First-principles data

Sc$_{5}$MgAg$_{3}$ (space group P6$_{3}$/mcm) by r²SCAN => resistivity times mean free path along worst axis 29.6 ×10⁻¹⁶ Ω m², spin polarisation of current 21 %
Mg3RhGa (space group Cmcm) by r²SCAN => resistivity times mean free path along worst axis 35.6 ×10⁻¹⁶ Ω m²
NbVRhPt (space group Pmmm) by r²SCAN => resistivity times mean free path along worst axis 13.2 ×10⁻¹⁶ Ω m²
Ca$_{3}$Pt$_{2}$Zn$_{3}$ (space group Pnma) by r²SCAN => resistivity times mean free path along worst axis 43.1 ×10⁻¹⁶ Ω m²
ScZnGe (space group Pnma) by r²SCAN => resistivity times mean free path along worst axis 23.1 ×10⁻¹⁶ Ω m²
Sr$_{2}$Mg$_{5}$Al$_{5}$ (space group Pmmm) by r²SCAN => resistivity times mean free path along worst axis 21.9 ×10⁻¹⁶ Ω m²
Ca$_{4}$IrPd (space group C2/c) by r²SCAN => resistivity times mean free path along worst axis 43.7 ×10⁻¹⁶ Ω m²
TiP (space group P6$_{3}$/mmc) by r²SCAN => resistivity times mean free path along worst axis 28.5 ×10⁻¹⁶ Ω m²
Ir$_{2}$VGa (space group P4/mmm) by r²SCAN => resistivity times mean free path along worst axis 15.0 ×10⁻¹⁶ Ω m²
Ti$_{2}$Co$_{4}$GaGe (space group R$\bar{3}$m) by r²SCAN => resistivity times mean free path along worst axis 23.7 ×10⁻¹⁶ Ω m², spin polarisation of current 100 %
Nd2Tl (space group P63/mmc) by r²SCAN => resistivity times mean free path along worst axis 25.8 ×10⁻¹⁶ Ω m², spin polarisation of current 32 %
CaNiAl$_{3}$ (space group Pnma) by r²SCAN => resistivity times mean free path along worst axis 31.6 ×10⁻¹⁶ Ω m²
Zr$_{3}$Ir$_{2}$CuZn$_{2}$Al (space group Amm2) by r²SCAN => resistivity times mean free path along worst axis 37.9 ×10⁻¹⁶ Ω m²
Y2MgTiN (space group P4/mmm) by r²SCAN => resistivity times mean free path along worst axis 29.0 ×10⁻¹⁶ Ω m²
Y$_{3}$Cu (space group Cmcm) by r²SCAN => resistivity times mean free path along worst axis 72.7 ×10⁻¹⁶ Ω m²
Ba$_{2}$MgIn$_{4}$Sn$_{3}$ (space group P$\bar{4}$m2) by r²SCAN => resistivity times mean free path along worst axis 173 ×10⁻¹⁶ Ω m²